Simulation summary

[OFR2] Ge2 Mg3 Sr1 [No. 224]: cell volume (12 atoms) = 308.5 Å³